First-principles data

We ran r2SCAN+rVV10 shifted to the HSE06 gap on Na2MnHfTe4 [P2/m] and found that its static refractive index n(0) is 3.12, its electronic part of the relative permittivity (εel) is 9.71, its refractive index at 589 nm is 3.40, its zero-frequency electronic birefringence Δn(0) is 0.638, its optical birefringence at 589 nm is 0.452 and its direct optical absorption onset E_onset at 1 μm⁻¹ is 0.73 eV. We ran r2SCAN+U+rVV10 shifted to the HSE06 gap on CsTl2MnBr5 [I4/mcm] and found that its static refractive index n(0) is 2.01, its electronic part of the relative permittivity (εel) is 4.03, its refractive index at 589 nm is 2.08, its zero-frequency electronic birefringence Δn(0) is 0.030, its optical birefringence at 589 nm is 0.039 and its Abbe number is 19. We ran r2SCAN+rVV10 shifted to the HSE06 gap on Rb3Br2Cl [P-3m1] and found that its static refractive index n(0) is 1.58, its electronic part of the relative permittivity (εel) is 2.51, its refractive index at 589 nm is 1.61, its zero-frequency electronic birefringence Δn(0) is 0.001, its optical birefringence at 589 nm is 0.001 and its Abbe number is 41. We ran r2SCAN shifted to the HSE06 gap on La3AsO7 [Cmcm] and found that its static refractive index n(0) is 2.01, its electronic part of the relative permittivity (εel) is 4.03, its refractive index at 589 nm is 2.05, its zero-frequency electronic birefringence Δn(0) is 0.037, its optical birefringence at 589 nm is 0.043 and its Abbe number is 37. When LiUN2 [I4_1/amd] is calculated with r2SCAN shifted to the HSE06 gap, the static refractive index n(0) is 2.66, the electronic part of the relative permittivity (εel) is 7.08, the refractive index at 589 nm is 2.91, the zero-frequency electronic birefringence Δn(0) is 0.004, the optical birefringence at 589 nm is 0.092 and the direct optical absorption onset E_onset at 1 μm⁻¹ is 2.57 eV. We ran r2SCAN shifted to the HSE06 gap on RbLaCr2O8 [P4/nnc] and found that its static refractive index n(0) is 2.05, its electronic part of the relative permittivity (εel) is 4.21, its refractive index at 589 nm is 2.14, its zero-frequency electronic birefringence Δn(0) is 0.000, its optical birefringence at 589 nm is 0.003 and its Abbe number is 17. We ran r2SCAN+rVV10 shifted to the HSE06 gap on C14H17N3O3 [P-1] and found that its static refractive index n(0) is 1.81, its electronic part of the relative permittivity (εel) is 3.28, its refractive index at 589 nm is 1.89, its zero-frequency electronic birefringence Δn(0) is 0.437, its optical birefringence at 589 nm is 0.568 and its direct optical absorption onset E_onset at 1 μm⁻¹ is 2.47 eV. When K2Sn2Si2O7 [P-3m1] is calculated with r2SCAN shifted to the HSE06 gap, the static refractive index n(0) is 1.89, the electronic part of the relative permittivity (εel) is 3.56, the refractive index at 589 nm is 1.96, the zero-frequency electronic birefringence Δn(0) is 0.146, the optical birefringence at 589 nm is 0.202 and the Abbe number is 15. We ran r2SCAN shifted to the HSE06 gap on Tb3ReO7 [Amm2] and found that its static refractive index n(0) is 2.16, its electronic part of the relative permittivity (εel) is 4.68, its refractive index at 589 nm is 2.33, its zero-frequency electronic birefringence Δn(0) is 0.057, its optical birefringence at 589 nm is 0.201 and its direct optical absorption onset E_onset at 1 μm⁻¹ is 1.75 eV. When Mg2PaNpO8 [Cmmm] is calculated with r2SCAN shifted to the HSE06 gap, the static refractive index n(0) is 2.12, the electronic part of the relative permittivity (εel) is 4.48, the refractive index at 589 nm is 2.21, the zero-frequency electronic birefringence Δn(0) is 0.262, the optical birefringence at 589 nm is 0.313 and the direct optical absorption onset E_onset at 1 μm⁻¹ is 2.40 eV. When AgCd2IO6 [R3] is calculated with r2SCAN shifted to the HSE06 gap, the static refractive index n(0) is 2.10, the electronic part of the relative permittivity (εel) is 4.39, the refractive index at 589 nm is 2.20, the zero-frequency electronic birefringence Δn(0) is 0.028, the optical birefringence at 589 nm is 0.001 and the direct optical absorption onset E_onset at 1 μm⁻¹ is 1.76 eV. When TbDyCl3 [C2/m] is calculated with r2SCAN+rVV10 shifted to the HSE06 gap, the static refractive index n(0) is 2.70, the electronic part of the relative permittivity (εel) is 7.27, the refractive index at 589 nm is 2.92, the zero-frequency electronic birefringence Δn(0) is 0.185, the optical birefringence at 589 nm is 1.947 and the direct optical absorption onset E_onset at 1 μm⁻¹ is 1.38 eV.